When AlCuBe2Te4 (I-42m) is calculated with vdW-DF2, the cell volume (16 atoms) is 435.8 Å³.
When TlHg2AuO4 (P-1) is calculated with rev-vdW-DF2, the cell volume (Z = 1) is 137.8 Å³.
We ran r2SCAN+rVV10 on Mo3GaN5 (Pna21) and found that its cell volume (Z = 8) is 779.0 Å³.
We ran vdW-DF2 on TaGaO4 (Cmmm) and found that its cell volume is 141.6 Å³ and its number of atoms in the cell is 12.
When ZrNbPb2O6 (P4/mmm) is calculated with GGA-PBE, the cell volume (Z = 1) is 141.6 Å³.
When D023 Ag3Mg is calculated with GGA-PBEsol, the cell volume (16 atoms) is 271.1 Å³.
We ran r²SCAN on AgLa3O5 (Pnma) and found that its cell volume is 642.6 Å³ and its number of formula units Z is 4.
We ran r2SCAN+D3(BJ) on InTa3 (P4/mmm) and found that its cell volume (Z = 1) is 73.77 Å³.
We ran rigid-ion Morse (force field) on ZrGeSi2O8 (C2) and found that its cell volume (24 atoms) is 386.5 Å³.
We ran HSE06 on Ba3CaGe2O8 (P-3m1) and found that its cell volume is 226.2 Å³ and its number of atoms in the cell is 14.
When SnCaSr2Se4 (Cmmm) is calculated with r2SCAN+rVV10, the cell volume is 458.4 Å³, the number of atoms in the cell is 16 and the volume per atom is 28.65 Å³.
When Co3TaZr2 (Cm) is calculated with PET-OMat-S (machine-learned potential), the cell volume (Z = 4) is 381.0 Å³.